Calculated properties

At the DFT (PBEsol) level, orthorhombic KNa2CaH5 [Immm, No. 71] (remark: without LO-TO splitting) shows a top optical phonon of 1453 cm⁻¹.